Calculations on GaInSb<sub>2</sub> [#156] with DFT-PBE yield a cell volume V of 399.4 Å³, a number of formula units Z of 3 and a volume per atom of 33.28 Å³. Calculations on CdIn2Se2S2 [C2] with r2SCAN+rVV10 yield a cell volume V (14 atoms) of 378.4 Å³. With DFT-PBEsol, we obtain for cubic Cs₂KAlCl₆ [Fm-3m, No. 225] a cell volume V (40 atoms) of 1175 Å³. With r2SCAN+rVV10, we obtain for Ag2Pb3Br8 [C2/m] a cell volume V (Z = 2) of 852.0 Å³. With Stillinger-Weber (force field), we obtain for Cd<sub>2</sub>Se<sub>2</sub>TeZn [#119] a cell volume V (12 atoms) of 333.5 Å³ and a volume per atom of 27.79 Å³. Calculations on STi [#187] with revTPSS yield a cell volume V (Z = 1) of 29.36 Å³. Calculations on Ru with DFT-PBEsol yield a cell volume V of 26.99 Å³ and a number of atoms in the cell of 2. With DFT-r2SCAN, we obtain for Ge<sub>4</sub>La<sub>3</sub>N<sub>11</sub>Ti<sub>2</sub> [#100] a cell volume V of 592.8 Å³ and a number of atoms in the cell of 40. With PET-MAD-S 1.6 (machine-learned potential), we obtain for As<sub>2</sub>Ga<sub>3</sub>InP<sub>2</sub> [#38] a cell volume V of 366.2 Å³ and a number of atoms in the cell of 16. Calculations on ThSiO4 [I41/amd] with MS1 yield a cell volume V (24 atoms) of 323.5 Å³. Calculations on F<sub>7</sub>K<sub>3</sub>Si [#127] with SevenNet-l3i5 (machine-learned potential) yield a cell volume V of 345.1 Å³ and a number of atoms in the cell of 22. Calculations on NaS<sub>2</sub>Sc [#156] with DFT-PBEsol yield a cell volume V of 158.6 Å³ and a number of atoms in the cell of 8. With DFT-r2SCAN, we obtain for Mg<sub>4</sub>N<sub>6</sub>PTa [#8] a cell volume V (24 atoms) of 289.3 Å³. Calculations on CeH3O3 [P63/m] with DFT-PBE yield a cell volume V of 140.7 Å³, a number of formula units Z of 2 and a volume per atom of 10.05 Å³. With DFT-PBEsol, we obtain for CoIrMnSn [#216] a cell volume V (16 atoms) of 227.9 Å³ and a volume per atom of 14.25 Å³. Calculations on MgZnS2 [Cm] with DFT-PBEsol yield a cell volume V (16 atoms) of 333.4 Å³. Calculations on As<sub>2</sub>In<sub>3</sub>Sb [#119] with MACE-MPA-0 (machine-learned potential) yield a cell volume V of 382.1 Å³ and a number of formula units Z of 2. Calculations on YZr2In [P4/mmm] with DFT-r2SCAN yield a cell volume V (4 atoms) of 96.80 Å³ and a volume per atom of 24.20 Å³. With rev-vdW-DF2, we obtain for GaGe<sub>2</sub>SbTe<sub>5</sub> [#156] a cell volume V of 255.5 Å³ and a number of atoms in the cell of 9. Calculations on Ir<sub>2</sub>MgSn<sub>2</sub> [#164] with DFT-r2SCAN yield a cell volume V (Z = 1) of 94.01 Å³. With HSE06+D3(BJ), we obtain for Ag<sub>2</sub>I<sub>6</sub>Ir [#148] a cell volume V (hexagonal axes) of 803.8 Å³ and a number of atoms in the cell of 27. Calculations on Ce<sub>3</sub>O<sub>10</sub>Th<sub>2</sub> [#166] with DFT-r2SCAN yield a cell volume V (hexagonal axes, 45 atoms) of 626.4 Å³ and a volume per atom of 13.92 Å³. Calculations on orthorhombic La<sub>3</sub>Ni<sub>2</sub>O<sub>7</sub> [#63] with DFT-r2SCAN yield a cell volume V of 602.9 Å³, a number of atoms in the cell of 48 and a volume per atom of 12.56 Å³. Calculations on Cl<sub>4</sub>Cs<sub>2</sub>Fe [#139] with r2SCAN+U+rVV10 yield a cell volume V of 428.7 Å³ and a number of formula units Z of 2. With optB88-vdW, we obtain for Br<sub>2</sub>KTl [#164] a cell volume V (4 atoms) of 144.6 Å³. With DFT-HSE06, we obtain for BeCu<sub>2</sub>SiTe<sub>4</sub> [#31] a cell volume V (16 atoms) of 403.4 Å³ and a volume per atom of 25.21 Å³. Calculations on N<sub>2</sub>ScZr [#123] with r2SCAN+rVV10 yield a cell volume V (Z = 1) of 46.52 Å³. Calculations on AlAsGa<sub>2</sub>InSb<sub>3</sub> [#6] with DFT-r2SCAN yield a cell volume V of 231.5 Å³ and a number of formula units Z of 1. Calculations on wurtzite-derived orthorhombic N<sub>2</sub>SnZn [#33] with SevenNet-l3i5 (machine-learned potential) yield a cell volume V of 223.3 Å³ and a number of formula units Z of 4. With MACE-MPA-0 (machine-learned potential), we obtain for Ag<sub>3</sub>Al<sub>2</sub>CoTi<sub>2</sub> [#21] a cell volume V of 251.1 Å³ and a number of atoms in the cell of 16. Calculations on In<sub>2</sub>Pb<sub>3</sub>S<sub>3</sub>Te<sub>3</sub> [#160] with r2SCAN+rVV10 yield a cell volume V (hexagonal axes, Z = 3) of 955.8 Å³. With r2SCAN+rVV10, we obtain for Cd<sub>5</sub>Se<sub>4</sub>Te [#156] a cell volume V (20 atoms) of 591.6 Å³.